First-principles data

Q: What does r2SCAN+D3(BJ) give for As2OS2 (C2/m)?
A: The unit-cell volume is 377.8 Å³, the number of atoms in the cell is 20 and the volume per atom is 18.89 Å³.

Task: estimate the DFT-PBE result for rock-salt germanium monosulfide (Fm-3m).
Answer: unit cell volume (Z = 4) 160.4 Å³

Task: estimate the r2SCAN0 result for fcc Ir (Fm-3m).
Answer: conventional cell volume 55.36 Å³ and number of atoms in the cell 4

Task: estimate the DFT-r2SCAN result for HoPdGe (Imm2).
Answer: cell volume 687.2 Å³, number of formula units Z 12 and volume per atom 19.09 Å³

Q: What does MACE-MPA-0 (machine-learned potential) give for Ca2NiWO6 (Fm-3m)?
A: The volume of the unit cell (40 atoms) is 492.6 Å³.

Q: What does DFT-r2SCAN give for ZnB12O14(OH)10 (P21/c)?
A: The unit cell volume is 835.7 Å³ and the number of formula units Z is 2.

Q: What does r2SCAN+rVV10 give for Ca5Pt3Au2As5 (P-6m2)?
A: The cell volume (15 atoms) is 322.8 Å³.

Q: What does DFT-PBEsol give for Ti2SiSn (Pmmm)?
A: The unit-cell volume is 66.53 Å³ and the number of formula units Z is 1.

Task: estimate the r2SCAN+rVV10 result for wurtzite zinc oxide (P63mc).
Answer: cell volume V 47.06 Å³ and number of atoms in the cell 4

Task: estimate the vdW-DF3-opt2 result for TlAuSe3 (C2/c).
Answer: unit cell volume (Z = 4) 538.2 Å³

Task: estimate the DFT-r2SCAN result for NaLiRaSnSe4 (I-4).
Answer: conventional cell volume 472.2 Å³ and number of atoms in the cell 16

Task: estimate the rigid-ion Morse (force field) result for Mg4SnSiO8 (F-43m).
Answer: volume of the unit cell 603.1 Å³ and number of atoms in the cell 56

Task: estimate the WC result for YCu4Ag (F-43m).
Answer: volume of the conventional unit cell 348.6 Å³ and number of atoms in the cell 24

Task: estimate the DFT-PBEsol result for SrPdAs (P63/mmc).
Answer: unit cell volume (Z = 2) 138.5 Å³ and volume per atom 23.08 Å³

Q: What does DFT-r2SCAN give for monoclinic hafnium oxide (P21/c)?
A: The volume of the unit cell is 136.5 Å³, the number of atoms in the cell is 12 and the volume per atom is 11.38 Å³.

Task: estimate the DFT (LDA) result for LiBiZr2O6 (C2/m).
Answer: unit cell volume (40 atoms) 537.7 Å³ and volume per atom 13.44 Å³

Q: What does DFT-r2SCAN give for Mg4ZnSe5 (R3m)?
A: The cell volume V (hexagonal axes) is 766.6 Å³, the number of atoms in the cell is 30 and the volume per atom is 25.55 Å³.

Task: estimate the DFT-r2SCAN result for Mn2CoGe2 (P-6m2).
Answer: volume of the unit cell 73.20 Å³, number of formula units Z 1 and volume per atom 14.64 Å³

Task: estimate the r2SCAN+rVV10 result for GaCr2Te4 (Fd-3m).
Answer: cell volume V (56 atoms) 1511 Å³

Q: What does r2SCAN+rVV10 give for Sc3Hf2Sb3 (P63/mcm)?
A: The unit cell volume (16 atoms) is 354.9 Å³ and the volume per atom is 22.18 Å³.

Q: What does DFT-PBE give for Li5AlGe2 (P-6m2)?
A: The cell volume V (8 atoms) is 137.6 Å³.

Task: estimate the DFT-PBEsol result for Nb4FeIr3 (I4/mmm).
Answer: unit cell volume 242.7 Å³ and number of formula units Z 2

Task: estimate the DFT-r2SCAN result for GdTiGe (P4/nmm).
Answer: conventional cell volume (Z = 2) 128.8 Å³

Task: estimate the CHGNet 0.3.0 (machine-learned potential) result for rock-salt barium selenide.
Answer: cell volume (8 atoms) 294.2 Å³